Computed values

crystal  symmetry  functional  result
rhombohedral Na₂HgSnCl₆  R3  PET-MAD-S 1.6 (machine-learned potential)  cell volume V (hexagonal axes, 30 atoms) 797.2 Å³; volume per atom 26.57 Å³
AgHg2InS4  I-42m  r2SCAN  cell volume V (Z = 2) 405.0 Å³